1. K2PtIn2O6 (C2/m, monoclinic): r²SCAN conventional cell volume 332.6 Å³, number of formula units Z 2
2. Ti8Si (I4/mmm, tetragonal): r²SCAN conventional cell volume (Z = 2) 296.3 Å³
3. WMn (Pm-3m, cubic): MACE-MPA-0 (machine-learned potential) conventional cell volume 26.59 Å³, number of formula units Z 1, volume per atom 13.29 Å³
4. Sc12Ni6Sn (Im-3, cubic): r²SCAN conventional cell volume 733.8 Å³, number of atoms in the cell 38